DFT results

Mg2GeS4 [I-42m] was studied in r²SCAN, where its vibrational contribution to the free energy at 50 K equals 44 meV per atom, its vibrational contribution to the free energy at 100 K equals 42 meV per atom, its vibrational contribution to the free energy at 200 K equals 27 meV per atom, its vibrational contribution to the free energy at 298 K equals 3 meV per atom, its vibrational contribution to the free energy at 600 K equals -110 meV per atom and its vibrational contribution to the free energy at 1000 K equals -318 meV per atom. C$_{11}$H$_{12}$ClN [P2$_1$] was studied in r2SCAN+rVV10, where its Cl 3p orbital occupancy per atom equals 5.7 and its mean energy of the filled chlorine 3p states measured from the valence band edge equals -1.58 eV. the Ru-Fe-Co-Ga compound RuFeCoGa [P$\bar{4}$2m] was studied in GGA-PBEsol, where its ΔE$_f$ equals -0.16 eV atom⁻¹. Within r2SCAN+U, the copper nickel chloride Cu$_2$NiCl$_6$ [C2/m] is found to have an average volume per atom of 22.1 Å3/atom. the francium indium bromide FrIn$_3$Br$_8$ [P$\bar{3}$m1] was studied in r2SCAN+rVV10, where its E$_{hull}$ equals 106 meV per atom, its crystal density equals 3.50 g/cm³ and its formation energy with SOC equals -1.049 eV atom⁻¹. Within r²SCAN, the scandium palladium arsenide ScPdAs [Pnma] is found to have a bulk modulus of 131 GPa. Within r²SCAN, SrNiN3 [C2/m] is found to have an elastic stiffness constant C$_{44}$ of 8.7 GPa, an elastic stiffness constant C$_{55}$ of 7.2 GPa, an elastic stiffness constant C$_{66}$ of 9.3 GPa, an elastic stiffness constant C$_{15}$ of 4.2 GPa, an elastic stiffness constant C$_{25}$ of -1.6 GPa and an elastic stiffness constant C$_{35}$ of -2.2 GPa. Within r²SCAN, the lanthanum palladium copper germanide LaPdCuGe$_2$ [P4/nmm] is found to have a real dielectric function ε$_1$(633 nm) of -1.3 and an ε″(633 nm) of 14.